Computed values

| formula | space group | system | method | remark | result |
|---|---|---|---|---|---|
| Ca3Ti2O7 | Cmc21 | interstitial H | DD-RSH-CAM | - | (+/-) charge transition level above the VBM 4.64 eV; (+/-) charge transition level below the CBM 0.65 eV |
| TiO₂(B) | - | interstitial Li atom | HSE | further charges may be stable | (+/0) charge transition level above the VBM 4.20 eV; (+/0) charge transition level below the CBM 0.18 eV |
| Ba3Sr3Sb2N2 | P63/mmc | interstitial H | HSE | - | (+/-) charge transition level above the VBM 1.24 eV; (+/-) charge transition level below the CBM 0.11 eV |
| stannite Cu2ZnSiS4 | I-42m | S vacancy | r²SCAN with HSE06 band edges | - | (2+/0) charge transition level above the VBM 0.40 eV; (2+/0) charge transition level below the CBM 2.15 eV |